DFT results

pentaniobium trisilicide [P63/mcm, hexagonal]; r2SCAN; unit cell volume (Z = 2): 259.7 Å³